Calculated properties

HfSSe (P3m1) by PBE+D3(BJ) → unit cell volume 68.56 Å³, number of atoms in the cell 3, volume per atom 22.85 Å³
PuBa<sub>5</sub>S<sub>6</sub> (C2/m, monoclinic) by r2SCAN+rVV10 → unit cell volume (24 atoms) 737.8 Å³
RuBiO3 (Pm-3m) by PET-OMat-S (machine-learned potential) → volume of the conventional unit cell 62.88 Å³, number of atoms in the cell 5, volume per atom 12.58 Å³
Ir<sub>3</sub>Ta (R-3m, rhombohedral) by SevenNet-0 (machine-learned potential) → volume of the unit cell (hexagonal axes, Z = 9) 546.3 Å³
defect chalcopyrite cadmium indium telluride by r²SCAN → volume of the unit cell (14 atoms) 509.0 Å³
SrMn2ScAsO3 (I4mm) by r²SCAN → unit cell volume (16 atoms) 241.8 Å³
alpha-Eu<sub>2</sub>GeS<sub>4</sub> by GGA-PBE → unit cell volume (14 atoms) 349.3 Å³
TiIrAl5 (P4/mmm) by GGA-PBEsol → volume of the conventional unit cell 112.3 Å³, number of atoms in the cell 7